We ran r²SCAN on RuNiPtAl (F4̄3m, cubic) and found that its unit cell volume (16 atoms) is 216.4 Å³.

We ran revPBE on L21 Pd₂ZrAl and found that its conventional cell volume is 273.8 Å³ and its number of formula units Z is 4.

When Cd₃ZnTeSSe₂ (Cm, monoclinic) is calculated with LDA, the unit cell volume is 421.0 Å³, the number of atoms in the cell is 16 and the volume per atom is 26.31 Å³.

When W₃Os (Pm3̄n, cubic) is calculated with r²SCAN, the volume of the conventional unit cell is 124.4 Å³ and the number of formula units Z is 2.

When Mg₄ScSe₅ (I4/mmm, tetragonal) is calculated with r²SCAN, the unit cell volume (Z = 2) is 410.2 Å³ and the volume per atom is 20.51 Å³.

When Rb2TeBr3Cl3 (Cm) is calculated with HSE06, the unit-cell volume (18 atoms) is 630.5 Å³.

We ran PBEsol on B₅AlP₅As (P3m1, trigonal) and found that its volume of the unit cell is 157.5 Å³, its number of formula units Z is 1 and its volume per atom is 13.12 Å³.

We ran PET-OMAD-S (machine-learned potential) on Mg₈S₇Se (P3m1, trigonal) and found that its unit-cell volume (16 atoms) is 367.5 Å³.

We ran PET-OMat-S (machine-learned potential) on Be₂ZnSe₂Te (I4̄m2, tetragonal) and found that its volume of the unit cell (Z = 2) is 254.0 Å³ and its volume per atom is 21.17 Å³.

We ran PBEsol on Mg₆CuSb (Amm2, orthorhombic) and found that its unit-cell volume is 335.9 Å³ and its number of atoms in the cell is 16.

When InGa₃Te₄ (P3m1, trigonal) is calculated with r2SCAN+rVV10+SOC, the cell volume V is 252.9 Å³ and the number of formula units Z is 1.

We ran SevenNet-l3i5 (machine-learned potential) on ZrV6MnFe (Cm) and found that its conventional cell volume (18 atoms) is 248.2 Å³ and its volume per atom is 13.79 Å³.

We ran r²SCAN on KNb₄O₆ (P4/mmm, tetragonal) and found that its unit cell volume is 141.9 Å³ and its number of formula units Z is 1.

When Ni2In-type Mn₂Sn is calculated with PBEsol, the unit cell volume is 91.07 Å³ and the number of atoms in the cell is 6.

We ran rVV10 on Hf₂NbTe₆ (P3̄1m, trigonal) and found that its unit cell volume (9 atoms) is 269.4 Å³ and its volume per atom is 29.93 Å³.

When Sc₂GaAl₃N₆ (Cm, monoclinic) is calculated with PBEsol, the unit-cell volume (Z = 2) is 284.3 Å³.